When BiInS2 (C2/c) is calculated with r2SCAN+rVV10, the unsigned quadrupole coupling constant (QCC) of In is 139 MHz, the highest-frequency In NQR line is 22.9 MHz, the principal EFG component V_zz at the S site is 3.37 ×10²¹ V/m², the electric field gradient asymmetry η at the sulfur nucleus is 0.53, the unsigned quadrupole coupling constant (QCC) of S is 5.66 MHz and the highest-frequency S NQR line is 2.96 MHz.
When Ca2PtSn (P2_1/m) is calculated with r2SCAN meta-GGA, the C44 is 9.0 GPa, the C55 is 17.1 GPa, the C15 is -5.2 GPa, the C25 is -11.2 GPa and the C35 is -9.1 GPa.
When Rb3VO(CO3)(O2)2 (Cm) is calculated with r2SCAN meta-GGA, the distance to the convex hull is 51 meV/atom, the energy of cohesion is 4.67 eV per atom and the crystal density is 3.45 g/cc.
When Rb2AgAcBr6 (P2_1/c) is calculated with r2SCAN+rVV10, the 4p-projected electron count per Rb site in the occupied bands is 6.0, the mean energy of the filled rubidium 4p states measured from the valence band edge is -9.71 eV, the 4d-projected electron count per Ag site in the occupied bands is 9.9, the mean energy of the filled silver 4d states measured from the valence band edge is -1.77 eV, the 6d-projected electron count per Ac site in the occupied bands is 1.7 and the 5f-projected electron count per Ac site in the occupied bands is 0.4.
When Zn5S3Te2 (C2) (+3% uniaxial strain along [010]) is calculated with PET-OMat-S (machine-learned potential), the cell volume per atom is 23.8 Å3/atom.
We ran r2SCAN meta-GGA on Pd2Pt3Zn3 (Immm) and found that its interband ε_2 at 0.5 eV is 102, its interband ε_2 at 0.75 eV is 56, its interband ε_2 at 1 eV is 41, its interband ε_2 at 1.25 eV is 32, its interband ε_2 at 1.5 eV is 33 and its interband ε_2 at 2 eV is 27.
We ran DFT (PBEsol) on WPtCu (I4mm) and found that its DOS within ~0.2 eV of E_F is 0.482 states/eV per atom, its mean Fermi velocity ⟨v_F⟩ is 4.759 10⁵ m/s, its polycrystalline shear modulus in the Voigt-Reuss-Hill approximation is 122.0 GPa, its polycrystalline Young's modulus (Hill) is 316.2 GPa, its elastic stiffness constant C11 is 484.7 GPa and its elastic stiffness constant C12 is 131.3 GPa.
We ran r2SCAN+U on Ba2LaMoO6 (C2/m) and found that its distance to the convex hull is 16 meV/atom and its crystal density is 6.29 g/cc.